We ran r2SCAN+rVV10 on Y₄SbAs₂Te in P2/m, No. 10 and found that its absorption cross section per unit volume of a small sphere in water from 400 to 700 nm is 10 μm²/μm³ and its absorption cross section per unit volume of a small sphere in water from 700 to 1350 nm is 7.4 μm²/μm³.
When FeCo6 in R-3 is calculated with r2SCAN+rVV10, the mass per unit volume is 8.99 g/cm3, the cohesion energy is 4.96 eV/atom and the electronic DOS g(EF) is 0.72 per eV per atom.
We ran PBEsol+DMFT at 600 K on Li2CuO2 in C2/m (double counting: following, bands: pbesol, kelvin: 600) and found that its percentage of magnetic-ion-derived states at the poorer edge of the DMFT gap Eg, reported as 0 if Eg is zero or set by a wide band is 39 %.
We ran r2SCAN+rVV10 shifted to the HSE06 gap on KCu₂AsBr₆ in R3̄, No. 148 and found that its direct absorption edge (α = 1 μm⁻¹) is 3.00 eV, its calculated onset–gap separation (E_onset − E_gap) is 0.09 eV, its direct absorption edge (α = 10 μm⁻¹) is 3.14 eV, its direct absorption coefficient at 589 nm is 0.00 per μm and its theoretical maximum power conversion efficiency of a 0.5 μm thick solar cell from direct absorption is 4.5 %.
We ran DFT-PBEsol on CdMnSe₂ in Pmm2, No. 25 (remark: not the ground state) and found that its lowest zone-center optical phonon frequency (negative if imaginary) is 29.69 cm⁻¹.
We ran r2SCAN with HSE06 band edges on Se_{S} in SrCuScSe₂S in Cmcm, No. 63 (defect formation energy minimized over growth conditions) and found that its energy of formation for net charge 0 with the electron chemical potential at the VBM is 0.02 eV.
When Fe₄O₅F₃ in P1, No. 1 is calculated with r2SCAN+U, the bulk elastic modulus is 144 GPa.
We ran r2SCAN+rVV10 on Ca₂Si(001) (Pnma) grown on Bi₂OS₂(001) (P4/nmm) and found that its work of separation is 1.08 J/m² and its shortest interfacial contact distance is 2.22 Å.
We ran r2SCAN + spin-orbit coupling on p-type conduction in Sr₂AlNbO₆ (strontium aluminum niobate) in Fm3̄m, No. 225 and found that its Seebeck coefficient α for a doping density of 1e+18/cm³ at 300 K is 712 μV K⁻¹, its Seebeck coefficient α for a doping density of 1e+19/cm³ at 300 K is 514 μV K⁻¹, its Seebeck coefficient α for a doping density of 1e+20/cm³ at 300 K is 319 μV K⁻¹ and its Seebeck coefficient α for a doping density of 1e+21/cm³ at 300 K is 145 μV K⁻¹.
When the Sr 3d5/2 core level of scheelite-type SrMoO4 in I41/a is calculated with DFT-HSE06, the VBM-referenced binding energy (BE) is 128.99 eV.
When MgRh₄CoGa₂ in P4/mmm, No. 123 is calculated with PBEsol+DMFT, the maximum PM-phase persistent d-shell moment is 1.962 Bohr magnetons and the highest instantaneous on-site magnetic moment of the d electrons is 2.083 Bohr magnetons.
We ran DFT-r2SCAN on Ni8Sb in I4/mmm and found that its interband imaginary permittivity ε″ at 3 eV is 10 and its interband imaginary permittivity ε″ at 5 eV is 7.1.
When electrons as charge carriers in BaAl₂Se₄ in Cccm, No. 66 is calculated with r2SCAN + spin-orbit coupling, the Seebeck coefficient α for a doping density of 1e+18/cm³ at 900 K is -602 μV K⁻¹, the Seebeck coefficient α for a doping density of 1e+19/cm³ at 900 K is -405 μV K⁻¹, the Seebeck coefficient α for a doping density of 1e+20/cm³ at 900 K is -222 μV K⁻¹ and the Seebeck coefficient α for a doping density of 1e+21/cm³ at 900 K is -82 μV K⁻¹.
When GaCrGeO₆ in P4₂nm, No. 102 is calculated with r2SCAN+U, the elastic stiffness C11 is 303 GPa, the elastic stiffness C12 is 194 GPa, the elastic stiffness C13 is 170 GPa, the elastic stiffness C33 is 482 GPa, the elastic stiffness C44 is 138 GPa and the elastic stiffness C66 is 220 GPa.
We ran DFT-r2SCAN on Pt8As in I4/mmm and found that its elastic stiffness C11 is 325 GPa, its elastic stiffness C12 is 191 GPa, its elastic stiffness C13 is 226 GPa, its elastic stiffness C33 is 287 GPa, its elastic stiffness C44 is 69.2 GPa and its elastic stiffness C66 is 29.6 GPa.
When Bi vacancy in Sr2Bi2O5 in P21/m (site 2e at 0.62 0.25 0.04, in the growth that favours it most) is calculated with r2SCAN with HSE06 band edges, the energy of formation for net charge -3 with the electron chemical potential at the VBM is 9.88 eV.
When Na₂LiPS₄ in I4̄2m, No. 121 is calculated with DFT-r2SCAN, the electron effective mass mn* (density of states) is 0.66 m₀, the NC (300 K) is 1.3e+19 cm⁻³, the ΔE to next CB is 1.65 eV, the hole effective mass mp* is 1.4 m₀, the mh* (DOS) is 2.4 m₀ and the effective density of states at the valence band edge at 300 K is 9.5e+19 cm⁻³.
When L12-ordered Fe₃Pt (+1.2% isotropic strain within the (110) plane) is calculated with LDA (VWN), the N(E) within ~0.2 eV of EF is 1.234 states/eV per atom, the ⟨vF⟩ is 2.891 10⁵ m/s, the spin polarisation of the electronic states near the Fermi level is -46.56 % and the maximum local spin moment is 2.652 Bohr magnetons. As measured, unstrained Fe3Pt (Cu3Au type, Pm-3m) has an ordered moment of 2.7 μB (for Fe, 4.2 K, atomically ordered).
We ran DFT-PBEsol on Ga₃AlAsSb₃ in P3m1, No. 156 (remark: without LO-TO splitting) and found that its top zone-centre optical mode is 324 cm⁻¹.
We ran DFT-r2SCAN on Mg5IrAg in P4/mmm and found that its average Bader volume of Mg is 7.4 Å³, its average Bader volume of Ir is 57.2 Å³ and its average Bader volume of Ag is 42.9 Å³.
When Li_{Cd} in Cu₂CdGeSe₃S in Cm, No. 8 (defect formation energy minimized over growth conditions) is calculated with r2SCAN with HSE06 band edges, the energy of formation for net charge 0 with the electron chemical potential at the VBM is 0.65 eV and the energy of formation for net charge -1 with the electron chemical potential at the VBM is 0.69 eV.
We ran PET-OMat-S (machine-learned potential) on Ni₂Ag₂Zn in I4/mmm, No. 139 and found that its elastic stiffness c44 is 68.51 GPa, its ν_VRH is 0.344, its longitudinal wave velocity of the polycrystalline aggregate is 4.352 km/s, its transverse wave speed cT in a polycrystalline solid is 2.121 km/s and its θD from elastic constants is 294.4 K.
When the (100) surface of Sc3C4 in P4/mnc (ending in Sc (out of Sc3C3) over C (out of ScC3), 2 Sc, ScC2 (out of ScC3), 2 C, Sc2C3 (out of Sc3C3), Sc3C4 and Sc3C3) is calculated with DFT-r2SCAN, the perpendicular relaxation of the outermost scandium atoms away from the slab's central plane is -0.21 Å.
We ran DFT-r2SCAN on a slab model of the (001) surface of Pd₆NiAl₂ (film thickness ca. 12 Å, Miller indices {110} in the underlying tetragonal lattice, Mg substitution at the outermost Al positions) and found that its N(E) within ~0.2 eV of EF is 0.546 states/eV per atom, its spin polarisation of the electronic states near the Fermi level is -47.79 % and its maximum local spin moment is 0.969 Bohr magnetons.
When holes in BaCa(CO3)2 in P321 is calculated with HSE06 + spin-orbit coupling, the Seebeck coefficient α for a doping density of 1e+18/cm³ at 900 K is 779 μV K⁻¹, the Seebeck coefficient α for a doping density of 1e+19/cm³ at 900 K is 581 μV K⁻¹, the Seebeck coefficient α for a doping density of 1e+20/cm³ at 900 K is 382 μV K⁻¹ and the Seebeck coefficient α for a doping density of 1e+21/cm³ at 900 K is 180 μV K⁻¹.
When Li₂Th(AsO₄)₂ in P2₁/c, No. 14 is calculated with DFT-r2SCAN, the main component Vzz of the EFG tensor at Th is 22.3 ×10²¹ V/m², the Th-site field-gradient asymmetry parameter is 0.43, the magnitude of the Th quadrupole coupling constant is 1674 MHz and the max. NQR freq. (Th) is 486 MHz.
We ran DFT-r2SCAN on Sr3ZrTi2O9 in C2/m and found that its hull distance is 17 meV/atom, its cohesion energy is 6.55 eV/atom and its mass per unit volume is 5.22 g/cm3.
When SmAlO3 in Pnma is calculated with DFT-r2SCAN, the formation energy is -3.61 eV/atom. When SmAlO3 (Pnma) is measured, the formation enthalpy is -1790 kJ/mol (perovskite, 298 K).
When RbAgFe₂Cl₈ in C2/m, No. 12 is calculated with r2SCAN+U+rVV10, the formation energy is -1.18 eV/atom.
We ran DFT-HSE06 on OsBr₄ (osmium tetrabromide) in Pbca, No. 61 and found that its calculated Eg is 0.96 eV.
We ran DFT-r2SCAN on Hf₃InB in Pm3̄m, No. 221 and found that its PDOS(EF) of hafnium 5d orbitals per eV per atom of Hf is 0.70, its PDOS(EF) of indium 5s orbitals per eV per atom of In is 0.00, its PDOS(EF) of indium 5p orbitals per eV per atom of In is 0.014 and its PDOS(EF) of boron 2p orbitals per eV per atom of B is 0.080.
We ran r2SCAN+rVV10 with HSE06 band edges on LiCl(100) (Fm3̄m) deposited on ScAlN₂(010) (Pmc2₁) [wurtzite (10-10)] and found that its Ev(LiCl) - Ev(ScAlN₂) is -3.02 eV and its Ec(LiCl) - Ec(ScAlN₂) is 0.661 eV.